Calculated properties

Q: What does MACE-MPA-0 (machine-learned potential) give for ErNi4Sb4Y3 in #215?
A: The conventional cell volume is 258.1 Å³, the number of atoms in the cell is 12 and the volume per atom is 21.51 Å³.

Q: What does DFT (PBEsol) give for MgSc$_{2}$Sn in P4/mmm?
A: The conventional cell volume (Z = 1) is 86.25 Å³.

Task: estimate the MACE-MPA-0 (machine-learned potential) result for Co$_{4}$GeTi in P$\bar{6}$m2.
Answer: conventional cell volume 71.53 Å³ and number of atoms in the cell 6

Task: estimate the DFT (PBEsol) result for ZrTiO$_{4}$ in C2/m.
Answer: conventional cell volume (24 atoms) 317.5 Å³

Q: What does DFT (r2SCAN) give for BaSrSn2N4 in I-4?
A: The conventional cell volume (16 atoms) is 285.6 Å³.

Task: estimate the DFT (PBEsol) result for TaNi$_{6}$As in P4/mmm.
Answer: conventional cell volume 92.26 Å³, number of formula units Z 1 and volume per atom 11.53 Å³

Task: estimate the DFT (LDA) result for VCrB$_{2}$ in Amm2.
Answer: conventional cell volume (Z = 2) 66.16 Å³

Q: What does DFT (PBEsol) give for CdScAlS$_{2}$Te$_{2}$ in C2?
A: The conventional cell volume (14 atoms) is 399.8 Å³ and the volume per atom is 28.56 Å³.

Q: What does SevenNet-l3i5 (machine-learned potential) give for Ba3Au2Zn2As4 in P-3m1?
A: The conventional cell volume is 297.4 Å³, the number of atoms in the cell is 11 and the volume per atom is 27.04 Å³.

Task: estimate the DFT (PBEsol) result for Ti$_{2}$MnFeCu$_{2}$Al$_{2}$ in P$\bar{4}$m2.
Answer: conventional cell volume 101.3 Å³, number of formula units Z 1 and volume per atom 12.66 Å³

Q: What does DFT (PBEsol) give for La2FeRhGe4 in Amm2?
A: The conventional cell volume is 310.3 Å³ and the number of formula units Z is 2.

Q: What does DFT (PBEsol) give for Co2NiCu2 in Immm?
A: The conventional cell volume is 107.1 Å³, the number of atoms in the cell is 10 and the volume per atom is 10.71 Å³.

Task: estimate the DFT (PBEsol) result for cubic NbN.
Answer: conventional cell volume 84.62 Å³ and number of formula units Z 4

Q: What does DFT (r2SCAN) give for Ga2Te3Tm in #71?
A: The conventional cell volume (Z = 2) is 345.0 Å³ and the volume per atom is 28.75 Å³.

Q: What does DFT (PBEsol) give for Au$_{2}$AgCu$_{2}$Ga$_{2}$ in C2/m?
A: The conventional cell volume is 207.8 Å³ and the number of atoms in the cell is 14.

Task: estimate the DFT (r2SCAN) result for WCoIr$_{2}$ in Cmcm.
Answer: conventional cell volume 218.9 Å³ and number of formula units Z 4

Task: estimate the r²SCAN+rVV10 result for KIn$_{5}$I$_{6}$ in C2/m.
Answer: conventional cell volume (Z = 2) 990.5 Å³

Q: What does r²SCAN+D3(BJ) give for HfSeS in P2/m?
A: The conventional cell volume (6 atoms) is 143.2 Å³.

Task: estimate the MACE-MPA-0 (machine-learned potential) result for Zr4GaB in P4/mcc.
Answer: conventional cell volume (12 atoms) 223.0 Å³

Q: What does PBE0 give for hemimorphite (Zn$_{4}$Si$_{2}$O$_{7}$(OH)$_{2}$·H$_{2}$O)?
A: The conventional cell volume is 465.6 Å³ and the number of atoms in the cell is 40.

Task: estimate the MACE-MPA-0 (machine-learned potential) result for ZrRuN2 in P4/mmm.
Answer: conventional cell volume 44.41 Å³ and number of atoms in the cell 4

Task: estimate the r²SCAN+rVV10 result for KCuAl$_{2}$Te$_{4}$ in Ama2.
Answer: conventional cell volume (Z = 4) 1003 Å³ and volume per atom 31.34 Å³

Task: estimate the DFT (PBEsol) result for Hf$_{2}$TcH in I$\bar{4}$m2.
Answer: conventional cell volume (Z = 2) 116.0 Å³ and volume per atom 14.50 Å³

Q: What does PET-MAD-S 1.6 (machine-learned potential) give for Ca3AuIn3Si2 in P-62m?
A: The conventional cell volume (Z = 1) is 207.7 Å³.